Computed values

TaV2C [#63] by r2SCAN → volume of the conventional unit cell 188.5 Å³, number of atoms in the cell 16
Fe [I4/mmm] by PBE → volume of the conventional unit cell (2 atoms) 21.79 Å³
Ga2AlAs3 [#119] by PET-MAD-S 1.6 (machine-learned potential) → volume of the conventional unit cell 274.3 Å³, number of formula units Z 2
GdPt [#62] by PET-OMATPES (a learned potential that was trained on r2SCAN), at its own relaxed structure and not DFT's → volume of the conventional unit cell 180.4 Å³, number of formula units Z 4
B2 MgY [#221] by r2SCAN → volume of the conventional unit cell 55.38 Å³, number of atoms in the cell 2, volume per atom 27.69 Å³
PbSiO4 [#82] by r2SCAN → volume of the conventional unit cell 214.7 Å³, number of atoms in the cell 12, volume per atom 17.90 Å³
Ga6AlAsSb6 [#44] by PBEsol → volume of the conventional unit cell (28 atoms) 774.9 Å³
CoPtNi [#156] by PET-OMat-S (machine-learned potential) → volume of the conventional unit cell (3 atoms) 38.28 Å³
Ga3As2Sb [Imm2] by PBE → volume of the conventional unit cell (Z = 2) 308.6 Å³, volume per atom 25.72 Å³
SrTiNb2N5 [#11] by r2SCAN → volume of the conventional unit cell 475.6 Å³, number of atoms in the cell 36, volume per atom 13.21 Å³
Th3Ta2N7 [#139] by r2SCAN → volume of the conventional unit cell 335.0 Å³, number of atoms in the cell 24
Ba2PtCu [#11] by OFR2 → volume of the conventional unit cell 235.7 Å³, number of formula units Z 2
Ni5PdIn9 [#157] by HSE06 → volume of the conventional unit cell 270.5 Å³, number of formula units Z 1
SiSF8 [#146] by r2SCAN+rVV10 → volume of the conventional unit cell (hexagonal axes, 30 atoms) 428.1 Å³
KPuMo2O8 [#164] by r2SCAN+U → volume of the conventional unit cell 232.9 Å³, number of atoms in the cell 12
beryllium diiodide (BeI2) [#72] by HSE06+D3 → volume of the conventional unit cell 383.4 Å³, number of atoms in the cell 12, volume per atom 31.95 Å³
CaF2-type cobalt disilicide by PBEsol → volume of the conventional unit cell 149.9 Å³, number of formula units Z 4, volume per atom 12.49 Å³
LaAg2InO4 [#164] by rev-vdW-DF2 → volume of the conventional unit cell 138.7 Å³, number of formula units Z 1, volume per atom 17.34 Å³
Y2TlGaO6 [R3] by r2SCAN → volume of the conventional unit cell (hexagonal axes, 30 atoms) 394.6 Å³
CaLa2Pt4Ga3 [#115] by r2SCAN → volume of the conventional unit cell (Z = 1) 208.6 Å³, volume per atom 20.86 Å³
Ti2WNiSi4 [Pm] by PBEsol → volume of the conventional unit cell 109.3 Å³, number of atoms in the cell 8
stishovite (SiO2) [P42/mnm] by PBEsol → volume of the conventional unit cell 47.19 Å³, number of formula units Z 2
corundum-type dititanium trioxide by HSE06 → volume of the conventional unit cell (hexagonal axes) 309.3 Å³, number of atoms in the cell 30
TlSnSbBr6 [#149] by HSE06 → volume of the conventional unit cell 354.4 Å³, number of formula units Z 1